Simulation summary

MgPt6Zn (P4/mmm) was studied in r2SCAN, where its mean Bader charge on magnesium atoms equals 1.66 e, its mean Bader charge on platinum atoms equals -0.41 e and its mean Bader charge on zinc atoms equals 0.81 e.
Within r2SCAN, NaAg3S2 (Fd-3m, No. 227) is found to have a mean Bader charge on sodium atoms of 0.86 e, a mean Bader charge on silver atoms of 0.31 e and a mean Bader charge on sulfur atoms of -0.89 e.